formula	space group	case	method	remark	result
C12H8MnN2Se3Sn	P-1	-	r2SCAN+rVV10 shifted to the HSE06 gap	-	calculated absorption onset relative to the band gap 0.01 eV; absorption threshold for vertical transitions at α = 10 μm⁻¹ 3.68 eV; 589 nm absorption coefficient due to k-conserving transitions 0.00 per μm; ideal PCE at 0.5 μm absorber thickness (direct transitions only) 12.8 %
monoclinic KBaYSi2O7	P21/c	Ba on the K site, growth conditions giving the lowest defect formation energy	r2SCAN with HSE06 band edges	further charges may be stable	formation energy E_f of the defect with charge +1 for a Fermi level at the top of the valence band -4.19 eV; formation energy E_f of the defect with charge 0 for a Fermi level at the top of the valence band 1.50 eV; formation energy E_f of the defect with charge -1 for a Fermi level at the top of the valence band 8.52 eV
Zr2NiSi4Te2	I4/mmm	-	r2SCAN meta-GGA	-	net magnetic moment μ 0.00 Bohr magnetons per atom
spinel MgSc2Se4	Fd-3m	Zr on Sc's site	r2SCAN with HSE06 band edges	-	emission FWHM at 300 K for hole capture in charge state 0 0.27 eV
cubic Cr3Si	Pm-3n	(111) in-plane biaxial strain of -2%	r2SCAN meta-GGA	without LO-TO splitting	highest Γ-point phonon frequency 453 1/cm
monoclinic HgCd2S3	Cc	electrons in the conduction band	r2SCAN + spin-orbit coupling	-	thermoelectric power at 900 K and a carrier density of 1e+18 cm⁻³ -368 μV/K; thermoelectric power at 900 K and a carrier density of 1e+19 cm⁻³ -190 μV/K; thermoelectric power at 900 K and a carrier density of 1e+20 cm⁻³ -70 μV/K
rhombohedral La2Ru3Ge	R-3m	-	r2SCAN meta-GGA	-	unscreened intraband plasma energy 3.32 eV; smallest principal Drude plasma energy ħω_p 3.26 eV; lowest plasmon excitation energy 12.11 eV; plasmonic FOM (−Re ε/Im ε) at 633 nm 0.21; fraction of incident sunlight absorbed by an opaque specimen 38 %; light transmittance τv of a 10 nm layer 21 %
tetragonal TiCo2Pt	P4/mmm	-	r2SCAN meta-GGA	-	crystal density 11.6 g/cm^3
hexagonal Y3PdIn5	P-62m	-	DFT (PBEsol)	-	minimum optical phonon frequency ω_min at the Γ point (imaginary modes negative) 70.56 1/cm
triclinic Gd4Zr3O12	P-1	-	r2SCAN meta-GGA	-	ΔE to next VB (same spin) 0.01 eV
cubic Cs2AgSbI6	Fm-3m	-	r2SCAN+rVV10	-	avg. Bader vol. (Cs) 42.8 Å³; avg. Bader vol. (Ag) 19.8 Å³; avg. Bader vol. (Sb) 22.7 Å³; avg. Bader vol. (I) 48.9 Å³
Pmmn Cu3Al(001) on R-3 Y6WO12(10-11)	-	-	r2SCAN+rVV10 with HSE06 band edges	this method failed a lab check: a barrier's change between two metals on one substrate	φBn 0.23 eV; φBp 4.19 eV
SrOs2O6	P-31m	+1.5% biaxial strain in the (0001) plane, other dimensions held	SevenNet-l3i5 (machine-learned potential)	-	strain energy Es 5.990 meV per atom; mean biaxial stress (tension positive) 4.454 GPa
ilmenite-type CuVO3	R-3	wavelength: 1000, thickness: 2500, diameter: 30, bias: 5, gap: HSE06, bands: semilocal	a photodiode's simulation (drift-diffusion, with HSE06's gap and AMSET on r2SCAN+U's bands)	-	photodiode quantum efficiency (QE) at 1000 nm 0.00 %; product of 3 dB bandwidth and QE 0.00 GHz
orthorhombic HgZn2Te3	Imm2	-	DFT (PBEsol)	-	minimum optical phonon frequency ω_min at the Γ point (imaginary modes negative) 30.91 1/cm; lattice thermal conductivity (κxx + κyy + κzz)/3 at 300 K 3.106 W/m·K; mean phonon thermal conductivity κph at 300 K, excluding phonon-isotope scattering 3.139 W/m·K
BaHgPaBr6	P-31c	-	r2SCAN+rVV10	-	Pa-site μ_spin magnitude (incl. SOC) 0.90 μB; total spin moment M_spin with spin–orbit coupling (SOC) 0.93 μB per formula unit